Computed values

Formula; Symmetry; Method; Result
Mo; Im-3m; LDA; "volume of the conventional unit cell 30.34 Å³; number of atoms in the cell 2; volume per atom 15.17 Å³"
CdI2-type MgI2; -; OFR2; "unit cell volume (Z = 1) 102.3 Å³; volume per atom 34.09 Å³"